AlTaO4 in C2/c / DFT (PBEsol) / cell volume (Z = 4) 226.6 Å³ / volume per atom 9.441 Å³
GaCaN in P4/nmm / r2SCAN+D3(BJ) / cell volume 93.52 Å³ / number of atoms in the cell 6 / volume per atom 15.59 Å³
LiSi2P3 in Imm2 / r2SCAN meta-GGA / cell volume (12 atoms) 227.9 Å³ / volume per atom 18.99 Å³
Co4In3Sn3 in P2/c / HSE06 hybrid DFT / cell volume (Z = 2) 341.4 Å³ / volume per atom 17.07 Å³
ZnPd in Pmmn / SCAN+rVV10 / cell volume 55.92 Å³ / number of formula units Z 2 / volume per atom 13.98 Å³
In$_4$AsP$_3$ in I$\bar{4}$2m / r2SCAN meta-GGA / cell volume 422.4 Å³ / number of formula units Z 2 / volume per atom 26.40 Å³
AlGa$_3$As$_4$ in Cm / MACE-MPA-0 (machine-learned potential) / cell volume 378.7 Å³ / number of formula units Z 2
MnSi$_2$ in I4/mmm / DFT-LDA / cell volume 67.42 Å³ / number of formula units Z 2
MoTi$_2$Ge$_6$ in C222 / DFT (PBEsol) / cell volume 273.6 Å³ / number of atoms in the cell 18
CuSc$_2$O$_4$ in P4/ncc / HISS (remark: not the ground state) / cell volume 311.4 Å³ / number of formula units Z 4
Pt$_4$HfYGe$_2$ in P$\bar{6}$m2 / BEEF-vdW / cell volume 147.0 Å³ / number of atoms in the cell 8
W12Si23Bi4As in P4/nmm / r2SCAN meta-GGA / cell volume 1248 Å³ / number of atoms in the cell 80
InMnAgF$_6$ in P321 / PBE+U / cell volume 414.2 Å³ / number of atoms in the cell 27
VCsCl$_{14}$ in C2 / r2SCAN+rVV10 / cell volume (Z = 2) 960.0 Å³
CsSi$_2$P$_3$ in P$\bar{4}$m2 / r2SCAN meta-GGA / cell volume (6 atoms) 139.2 Å³
ordered Ta$_{0.5}$Nb$_{0.5}$SiN$_3$ in P3m1 / r2SCAN meta-GGA / cell volume (10 atoms) 117.5 Å³